Simulation summary

| Formula | Space group | Method | Result |
|---|---|---|---|
| In1 Nb1 Ru2 | Fm3̄m | LDA | cell volume 245.0 Å³; number of formula units Z 4 |
| Au3 C6 Cd1 K1 N6 | P312 | r2SCAN | conventional cell volume (17 atoms) 334.4 Å³ |
| MgPbSSe | Cm | PET-OMat-S (machine-learned potential) | unit cell volume (Z = 2) 190.6 Å³; volume per atom 23.83 Å³ |
| anatase HfO₂ | - | PBE | unit cell volume (12 atoms) 169.7 Å³; volume per atom 14.14 Å³ |
| Ge1 Lu2 Rh3 | R3̄m | r2SCAN | volume of the conventional unit cell (hexagonal axes, 18 atoms) 306.5 Å³ |
| α-ZnP₂O₆ | - | r2SCAN | unit cell volume (36 atoms) 409.0 Å³ |
| La3BiAs2 | Immm | r2SCAN+SOC | volume of the conventional unit cell (12 atoms) 384.1 Å³; volume per atom 32.01 Å³ |
| Nb1 Zn5 | Cmmm | r2SCAN | unit-cell volume 175.9 Å³; number of atoms in the cell 12; volume per atom 14.66 Å³ |
| Hf5Al2C3 | R-3m | PET-OMat-S (machine-learned potential) | volume of the unit cell (hexagonal axes) 478.2 Å³; number of formula units Z 3 |
| Pb1 Sc2 Zn1 | P4/mmm | PBEsol | unit-cell volume 82.04 Å³; number of atoms in the cell 4 |
| Ca2NiPt3Sb4 | P-4m2 | r2SCAN | conventional cell volume 221.0 Å³; number of formula units Z 1 |
| Mg7Al22O40 | Cm | r2SCAN | unit-cell volume (Z = 2) 1292 Å³ |